DFT results

Calculations on TiSe (Pnma) with DFT (PBEsol) yield a unit cell volume (Z = 4) of 134.7 Å³. Calculations on W3Se4STe (Cm) with rev-vdW-DF2 yield a unit cell volume of 379.2 Å³ and a number of formula units Z of 2.